Calculated properties

Formula; Symmetry; Method; Remark; Result
orthorhombic F₆K₂NiSr; Pmmn; r²SCAN+U; -; total magnetic moment per formula unit 0.00 μB
cubic AsMnRu₂; Fm3̄m; DFT-r2SCAN; other calculations of this phase find no net moment; magnetic moment 4.02 μB per formula unit
orthorhombic Cu₂GaLaO₇Sr₂; Ima2; DFT-r2SCAN; -; total magnetic moment per formula unit 0.00 μB
wurtzite MgTe; P6₃mc; DFT-HSE06; -; total magnetic moment per formula unit 0.00 μB
tetragonal LiO₆RuSr₂; I4/m; DFT-r2SCAN; -; total spin moment 1.00 μB/formula unit
HoIr; Pm-3m; revTPSS; 4f moments left out; total spin moment 0.00 μB/formula unit
orthorhombic As₂PtRb₂; Cmcm; r²SCAN+rVV10; -; net moment per formula unit 0.00 μB
monoclinic Bi₆Se₁₃Sr₄; P2₁/m; r²SCAN+rVV10; -; net magnetic moment 0.00 μB per formula unit
monoclinic BaGd₂Te₃; C2/m; DFT-HSE06; -; net moment 0.00 μB/formula unit
rhombohedral Ga₁₄In₁₃P₂₇Sn₂; R3; r²SCANh; -; total magnetic moment per formula unit 0.00 μB
tetragonal F₆MnPd; I4/m; r²SCAN+U; -; net magnetic moment 5.00 μB per formula unit
cubic CaPdSi; P2₁3; DFT-r2SCAN; -; total magnetic moment 0.00 μB/formula unit
LiFe6Ga6; Immm; DFT-r2SCAN; -; magnetic moment 0.00 μB per formula unit
tetragonal Cu₂GdO₄; I4₁/a; DFT-r2SCAN; -; magnetic moment 0.00 μB per formula unit
K2Ga2As2O7; P-31c; r²SCAN+rVV10; -; total magnetization per formula unit 0.00 μB
Fr5USe5; C2/m; r²SCAN+rVV10; -; net magnetic moment 0.00 μB/formula unit
Cu2SiO3; Cmc21; B3LYP; -; net moment per formula unit 0.00 μB
hexagonal Gd₂Ni₃Si; P6₃/mmc; r²SCAN+rVV10; the magnetic order is undecided; total magnetic moment per formula unit 0.00 μB
MgTi2Pt2; Immm; DFT-PBEsol; another spin order may be lower; net magnetic moment 0.79 μB per formula unit
LiLa3Rh8; R3m; DFT-r2SCAN; -; net moment 0.00 μB/formula unit
GaTi4VO12; Pmma; r²SCAN+rVV10; -; total spin moment 0.00 μB/formula unit
orthorhombic CoCu₂O₃Rb; Pnma; DFT-r2SCAN; another spin order may be lower; total magnetic moment 4.00 μB per formula unit
tetragonal InN₄PZn₂; I4̄; r²SCAN+rVV10; -; net moment per formula unit 0.00 μB
tetragonal LiO₄SrV; I4̄; r²SCAN+rVV10; -; total spin moment 0.00 μB per formula unit